monoclinic Pt2Ag3Au2 (space group C2/m, No. 12) was studied in r2SCAN, where its platinum 5d density of states at the Fermi energy per eV per platinum atom equals 0.38, its silver 4d density of states at the Fermi energy per eV per silver atom equals 0.052 and its gold 5d density of states at the Fermi energy per eV per gold atom equals 0.083.
orthorhombic SrAu2Al (space group Pnma, No. 62) was studied in r2SCAN, where its strontium 4d density of states at the Fermi energy per eV per strontium atom equals 0.30, its gold 5d density of states at the Fermi energy per eV per gold atom equals 0.049 and its aluminum 3p density of states at the Fermi energy per eV per aluminum atom equals 0.41.
Pd8Si2Sb (space group C2/m) was studied in r2SCAN, where its palladium 4d density of states at the Fermi energy per eV per palladium atom equals 0.26, its silicon 3p density of states at the Fermi energy per eV per silicon atom equals 0.40, its antimony 5s density of states at the Fermi energy per eV per antimony atom equals 0.080 and its antimony 5p density of states at the Fermi energy per eV per antimony atom equals 0.47.
tetragonal NiIrZn (space group I4mm, No. 107) was studied in r2SCAN, where its nickel 3d density of states at the Fermi energy per eV per nickel atom equals 0.85, its iridium 5d density of states at the Fermi energy per eV per iridium atom equals 0.96 and its zinc 3d density of states at the Fermi energy per eV per zinc atom equals 0.013.
filled skutterudite YbFe4Sb12 was studied in r2SCAN, where its ytterbium 5d density of states at the Fermi energy per eV per ytterbium atom equals 0.19, its ytterbium 4f density of states at the Fermi energy per eV per ytterbium atom equals 0.68, its iron 3d density of states at the Fermi energy per eV per iron atom equals 0.59, its antimony 5s density of states at the Fermi energy per eV per antimony atom equals 0.020 and its antimony 5p density of states at the Fermi energy per eV per antimony atom equals 0.15.
Within r2SCAN, hexagonal Hf3Ir2Au3 (space group P-62m, No. 189) is found to have a hafnium 5d density of states at the Fermi energy per eV per hafnium atom of 0.72, an iridium 5d density of states at the Fermi energy per eV per iridium atom of 0.20 and a gold 5d density of states at the Fermi energy per eV per gold atom of 0.12.
Within r2SCAN, Ba2CuZn2 (space group C2/m) is found to have a barium 5d density of states at the Fermi energy per eV per barium atom of 1.02, a copper 3d density of states at the Fermi energy per eV per copper atom of 0.058 and a zinc 3d density of states at the Fermi energy per eV per zinc atom of 0.005.
Within r2SCAN, monoclinic Mg6AgAu3 (space group P21/m, No. 11) is found to have a silver 4d density of states at the Fermi energy per eV per silver atom of 0.024 and a gold 5d density of states at the Fermi energy per eV per gold atom of 0.041.
NiPtZn2 (space group I4/mmm) was studied in r2SCAN, where its nickel 3d density of states at the Fermi energy per eV per nickel atom equals 0.45, its platinum 5d density of states at the Fermi energy per eV per platinum atom equals 0.17 and its zinc 3d density of states at the Fermi energy per eV per zinc atom equals 0.009.
cubic DyP (dysprosium phosphide) (space group Fm-3m, No. 225) was studied in r2SCAN, where its dysprosium 5d density of states at the Fermi energy per eV per dysprosium atom equals 0.076 and its phosphorus 3p density of states at the Fermi energy per eV per phosphorus atom equals 0.082.
Within r2SCAN, tetragonal HfTiNi4Al2 (space group P4/mmm, No. 123) is found to have a hafnium 5d density of states at the Fermi energy per eV per hafnium atom of 0.71, a titanium 3d density of states at the Fermi energy per eV per titanium atom of 0.98, a nickel 3d density of states at the Fermi energy per eV per nickel atom of 0.68 and an aluminum 3p density of states at the Fermi energy per eV per aluminum atom of 0.34.
Within r2SCAN, orthorhombic Sr2PtAuGa4 (space group Amm2, No. 38) is found to have a strontium 4d density of states at the Fermi energy per eV per strontium atom of 0.39, a platinum 5d density of states at the Fermi energy per eV per platinum atom of 0.23, a gold 5d density of states at the Fermi energy per eV per gold atom of 0.089, a gallium 4s density of states at the Fermi energy per eV per gallium atom of 0.051 and a gallium 4p density of states at the Fermi energy per eV per gallium atom of 0.40.
Within r2SCAN, CaLa4Ga5 (space group P4/mmm) is found to have a calcium 3d density of states at the Fermi energy per eV per calcium atom of 0.35, a lanthanum 5d density of states at the Fermi energy per eV per lanthanum atom of 0.58, a lanthanum 4f density of states at the Fermi energy per eV per lanthanum atom of 0.076, a gallium 4s density of states at the Fermi energy per eV per gallium atom of 0.036 and a gallium 4p density of states at the Fermi energy per eV per gallium atom of 0.34.
Within r2SCAN, orthorhombic ScGa (space group Cmmm, No. 65) is found to have a scandium 3d density of states at the Fermi energy per eV per scandium atom of 0.62, a gallium 4s density of states at the Fermi energy per eV per gallium atom of 0.029 and a gallium 4p density of states at the Fermi energy per eV per gallium atom of 0.18.
Within r2SCAN, monoclinic Ag11In9 (space group P2/m, No. 10) is found to have a silver 4d density of states at the Fermi energy per eV per silver atom of 0.044, an indium 5s density of states at the Fermi energy per eV per indium atom of 0.10 and an indium 5p density of states at the Fermi energy per eV per indium atom of 0.34.
Within r2SCAN, ErMo2Al4 (space group I4/mmm) is found to have an erbium 5d density of states at the Fermi energy per eV per erbium atom of 0.38, a molybdenum 4d density of states at the Fermi energy per eV per molybdenum atom of 0.99 and an aluminum 3p density of states at the Fermi energy per eV per aluminum atom of 0.11.
B19 MoRh was studied in r2SCAN, where its molybdenum 4d density of states at the Fermi energy per eV per molybdenum atom equals 0.84 and its rhodium 4d density of states at the Fermi energy per eV per rhodium atom equals 0.46.
Y3MnIn3Ge2 (space group P-62m) was studied in r2SCAN, where its yttrium 4d density of states at the Fermi energy per eV per yttrium atom equals 0.69, its manganese 3d density of states at the Fermi energy per eV per manganese atom equals 0.91, its indium 5s density of states at the Fermi energy per eV per indium atom equals 0.028, its indium 5p density of states at the Fermi energy per eV per indium atom equals 0.15, its germanium 4s density of states at the Fermi energy per eV per germanium atom equals 0.016 and its germanium 4p density of states at the Fermi energy per eV per germanium atom equals 0.19.
tetragonal Hf3FeRu4 (space group P4/mmm, No. 123) was studied in r2SCAN, where its hafnium 5d density of states at the Fermi energy per eV per hafnium atom equals 0.16, its iron 3d density of states at the Fermi energy per eV per iron atom equals 0.18 and its ruthenium 4d density of states at the Fermi energy per eV per ruthenium atom equals 0.20.
tetragonal ScCuAu (space group I4mm, No. 107) was studied in r2SCAN, where its scandium 3d density of states at the Fermi energy per eV per scandium atom equals 0.49, its copper 3d density of states at the Fermi energy per eV per copper atom equals 0.029 and its gold 5d density of states at the Fermi energy per eV per gold atom equals 0.037.
La2Rh2In (space group Immm) was studied in r2SCAN, where its lanthanum 5d density of states at the Fermi energy per eV per lanthanum atom equals 0.66, its lanthanum 4f density of states at the Fermi energy per eV per lanthanum atom equals 0.078, its rhodium 4d density of states at the Fermi energy per eV per rhodium atom equals 0.46, its indium 5s density of states at the Fermi energy per eV per indium atom equals 0.048 and its indium 5p density of states at the Fermi energy per eV per indium atom equals 0.67.
tetragonal ZrV4Ru5 (space group P4/mmm, No. 123) was studied in r2SCAN, where its zirconium 4d density of states at the Fermi energy per eV per zirconium atom equals 0.87, its vanadium 3d density of states at the Fermi energy per eV per vanadium atom equals 1.17 and its ruthenium 4d density of states at the Fermi energy per eV per ruthenium atom equals 0.49.
Within r2SCAN, tetragonal Sc3MgPt2 (space group P4/mmm, No. 123) is found to have a scandium 3d density of states at the Fermi energy per eV per scandium atom of 0.66 and a platinum 5d density of states at the Fermi energy per eV per platinum atom of 0.20.
Within r2SCAN, LuCoGe2 (space group Cmcm) is found to have a lutetium 5d density of states at the Fermi energy per eV per lutetium atom of 0.41, a lutetium 4f density of states at the Fermi energy per eV per lutetium atom of 0.002, a cobalt 3d density of states at the Fermi energy per eV per cobalt atom of 0.67, a germanium 4s density of states at the Fermi energy per eV per germanium atom of 0.032 and a germanium 4p density of states at the Fermi energy per eV per germanium atom of 0.19.
trigonal Li3SmSb2 (space group P-3m1, No. 164) was studied in r2SCAN, where its samarium 5d density of states at the Fermi energy per eV per samarium atom equals 0.063, its antimony 5s density of states at the Fermi energy per eV per antimony atom equals 0.00 and its antimony 5p density of states at the Fermi energy per eV per antimony atom equals 0.011.
trigonal AgNb2S4 (space group P3m1, No. 156) was studied in r2SCAN+rVV10, where its silver 4d density of states at the Fermi energy per eV per silver atom equals 0.022, its niobium 4d density of states at the Fermi energy per eV per niobium atom equals 1.03 and its sulfur 3p density of states at the Fermi energy per eV per sulfur atom equals 0.13.
Ti2NbRh (space group P4/mmm) was studied in r2SCAN, where its titanium 3d density of states at the Fermi energy per eV per titanium atom equals 1.05, its niobium 4d density of states at the Fermi energy per eV per niobium atom equals 0.91 and its rhodium 4d density of states at the Fermi energy per eV per rhodium atom equals 0.45.
Within r2SCAN, tetragonal ThNiPH (space group P4/nmm, No. 129) is found to have a thorium 6d density of states at the Fermi energy per eV per thorium atom of 0.062, a thorium 5f density of states at the Fermi energy per eV per thorium atom of 0.096, a nickel 3d density of states at the Fermi energy per eV per nickel atom of 0.11, a phosphorus 3p density of states at the Fermi energy per eV per phosphorus atom of 0.089 and a hydrogen 1s density of states at the Fermi energy per eV per hydrogen atom of 0.001.
tetragonal Ti3Ru4Al (space group I4/mmm, No. 139) was studied in r2SCAN, where its titanium 3d density of states at the Fermi energy per eV per titanium atom equals 0.30, its ruthenium 4d density of states at the Fermi energy per eV per ruthenium atom equals 0.21 and its aluminum 3p density of states at the Fermi energy per eV per aluminum atom equals 0.27.
tetragonal Y5Pt2Bi (space group I4/mcm, No. 140) was studied in r2SCAN, where its yttrium 4d density of states at the Fermi energy per eV per yttrium atom equals 0.97, its platinum 5d density of states at the Fermi energy per eV per platinum atom equals 0.14, its bismuth 6s density of states at the Fermi energy per eV per bismuth atom equals 0.017 and its bismuth 6p density of states at the Fermi energy per eV per bismuth atom equals 0.15.
Within r2SCAN+rVV10, monoclinic La6SnS5 (space group C2/m, No. 12) is found to have a lanthanum 5d density of states at the Fermi energy per eV per lanthanum atom of 0.60, a lanthanum 4f density of states at the Fermi energy per eV per lanthanum atom of 0.13, a tin 5s density of states at the Fermi energy per eV per tin atom of 0.001, a tin 5p density of states at the Fermi energy per eV per tin atom of 0.24 and a sulfur 3p density of states at the Fermi energy per eV per sulfur atom of 0.052.
ScRhPdGa (space group I-4m2) was studied in r2SCAN, where its scandium 3d density of states at the Fermi energy per eV per scandium atom equals 0.38, its rhodium 4d density of states at the Fermi energy per eV per rhodium atom equals 0.21, its palladium 4d density of states at the Fermi energy per eV per palladium atom equals 0.11, its gallium 4s density of states at the Fermi energy per eV per gallium atom equals 0.020 and its gallium 4p density of states at the Fermi energy per eV per gallium atom equals 0.33.